Calculations on Fe-langasite TaFe3Sr3Si2O14 with r²SCAN+U yield a rms displacement along one axis at 298 K (Sr) of 0.095 Å, a rms displacement along one axis at 298 K (Fe) of 0.086 Å, a rms displacement along one axis at 298 K (Ta) of 0.081 Å, a rms displacement along one axis at 298 K (Si) of 0.082 Å and a rms displacement along one axis at 298 K (O) of 0.111 Å.
Calculations on the (001) surface of Sr3CuPtO6 in C2/c (ending in half a plane of O over half a plane of Pt, O, half a plane of O and Sr, from the bulk band edges) with r²SCAN yield a surface electron affinity of 3.6 eV.
With r²SCAN, we obtain for In3Sc5 in P4/mmm, No. 123 a calculated band gap of 0.0 eV.
With r²SCAN, we obtain for HgRb2CsF6 in P2_1/c, No. 14 a distance to the next valence band of its spin of 0.00 eV.
Calculations on Al9Ni3Sc2 in C2/c, No. 15 with r²SCAN yield an elastic constant (C11) of 243 GPa, an elastic constant (C12) of 73.6 GPa, an elastic constant (C13) of 57.3 GPa, an elastic constant (C22) of 246 GPa, an elastic constant (C23) of 53.3 GPa and an elastic constant (C33) of 225 GPa.
With r²SCAN+rVV10, we obtain for KF·2H2O in Pmc2_1, No. 26 a nearest neighbours (O–H) of 0.98 Å, a nearest neighbours (H–F) of 1.70 Å and a nearest neighbours (K–F) of 2.68 Å.
With LDA, we obtain for SnO in Pca2_1, No. 29 (P = 2 GPa) a lowest optical phonon at the zone centre (negative if imaginary) of 87.42 cm⁻¹.
With r²SCAN, we obtain for IrYH6 in R-3m, No. 166 an electron density of states mass of 3.5 m_e, an effective density of conduction states at 300 K of 1.7e+20 per cm³, a distance to the next conduction band of 1.14 eV, a hole mass of 0.37 m_e, a hole density of states mass of 0.71 m_e and an effective density of valence states at 300 K of 1.5e+19 per cm³.
Calculations on Ga3RbCs in I4/mmm, No. 139 with r²SCAN yield a distance to the next valence band of 0.69 eV.
With r²SCAN+rVV10, we obtain for AuRbH in Cmmm, No. 65 an electrons per atom (filled shells, Rb 4p) of 6.0, a band centre from the valence band top (filled shells, Rb 4p) of -11.57 eV, an electrons per atom (filled shells, Au 5d) of 9.8, a band centre from the valence band top (filled shells, Au 5d) of -3.27 eV, an electrons per atom (filled shells, H 1s) of 1.4 and a band centre from the valence band top (filled shells, H 1s) of -3.46 eV.
With r²SCAN with HSE06 band edges, we obtain for the point defect V_Cs in β-Cs2I4O11 (Wyckoff 4e, x = 0.12, y = 0.25, z = 0.06, equilibrated with the competing phases the compound would decompose into) a formation energy with Fermi level at valence band top (charge -1) of 2.48 eV.
With r²SCAN + spin-orbit coupling, we obtain for ordered Cs0.5K0.5H2 in P1, No. 1 a r2SCAN gap with the coupling of 3.15 eV.
Calculations on BiP5 in P2_1/m, No. 11 with r²SCAN + spin-orbit coupling (remark: The undoped crystal's own electrons and holes change the coefficient by 10 μV/K or more up to 10²⁰ per cm³ at 300 K, up to 10²⁰ at 600 K and up to 10²⁰ at 900 K, and the second set's often at heavier doping and lower temperature too. Those values, of which some even have their sign reversed, hang on the overlap, and on giving electrons and holes the same relaxation time. r2SCAN can close a real gap. HSE06 gives these bands no gap) yield a undoped Seebeck coefficient (300 K) of -11 μV/K, a undoped Seebeck coefficient (600 K) of -8 μV/K and a undoped Seebeck coefficient (900 K) of -3 μV/K.
Calculations on InSc3CN in P-3m1, No. 164 with r²SCAN yield a net magnetic moment of 0.0 μB/atom.
Calculations on CoCa2O4 in P2_1/c, No. 14 with r²SCAN+U shifted to the HSE06 gap yield an onset of direct absorption at 1 per μm of 3.06 eV, a calculated onset above band gap of 0.03 eV, an onset of direct absorption at 10 per μm of 3.18 eV, a direct absorption at 589 nm of 0.00 per μm and an efficiency of an ideal solar cell 0.5 μm thick by direct absorption of 3.9 %.
With GGA-PBEsol, we obtain for Rb3Li2I5 in Immm a volume of 37 Å³/atom.
Calculations on GaPO3Se in P1 with r²SCAN (remark: signs depend on the cell's orientation) yield a Pockels coefficient (r61) of -0.88 pm/V, a Pockels coefficient (r41) of -0.64 pm/V, a Pockels coefficient (r42) of -0.49 pm/V, a Pockels coefficient (r52) of -0.49 pm/V, a Pockels coefficient (r22) of 0.44 pm/V and a Pockels coefficient (r11) of 0.40 pm/V.
Calculations on the point defect O_i in MgGeO3 ilmenite with HSE06 yield a transition level above valence band (+2/+1) of 0.77 eV, a transition level below conduction band (+2/+1) of 5.16 eV, a transition level above valence band (+1/0) of 1.52 eV, a transition level below conduction band (+1/0) of 4.42 eV, a transition level above valence band (0/-2) of 4.34 eV and a transition level below conduction band (0/-2) of 1.59 eV.
With r²SCAN with HSE06 band edges, we obtain for N on O's site in Ba(OH)Br in Pnma a zero phonon line (hole capture at charge -1) of 3.26 eV, a relaxation energy (hole capture at charge -1) of 1.07 eV, a mean phonon energy (hole capture at charge -1) of 27 meV, a lower bound on the Huang Rhys factor (hole capture at charge -1) of 39.5, a classical barrier to nonradiative capture (hole capture at charge -1) of 1.12 eV and an emission peak if radiative (hole capture at charge -1) of 2.19 eV.
With r²SCAN, we obtain for the (11-20) surface of ZnPdF6 in R-3, No. 148 (film thickness 7.5 Å) a surface ionization energy of 9.0 eV.
Calculations on the (100) surface of RhCrTi2 in P4/mmm, No. 123 (CrRh-terminated, with 2 Ti beneath and, on the other side, terminated by 2 Ti, with CrRh beneath) with r²SCAN yield a mean surface energy of 2.47 J/m² and a mean tensile surface stress averaged over directions of 2.1 N/m.
With r²SCAN with HSE06 band edges, we obtain for the point defect S_i in LuNaS2 in R-3m, No. 166 an emission width at 300 K (electron capture at charge +1) of 0.41 eV.
Calculations on Hf2ZrTaN4 in P2/m with r²SCAN yield a shear modulus of 160 GPa, a Young's modulus of 406 GPa, a Poisson ratio of 0.27, a density of 12.4 g/cm³, a hydrostatic bulk modulus of 291 GPa and a universal anisotropy index of 0.79.
With r²SCAN, we obtain for Ga7CuCa2 in P4mm, No. 99 an electrons per atom (filled shells, Cu 3d) of 9.7, a band centre from the Fermi level (filled shells, Cu 3d) of -3.48 eV, an electrons per atom (filled shells, Ga 4s) of 1.1, a band centre from the Fermi level (filled shells, Ga 4s) of -6.58 eV, an electrons per atom (filled shells, Ga 4p) of 2.4 and a band centre from the Fermi level (filled shells, Ga 4p) of -3.51 eV.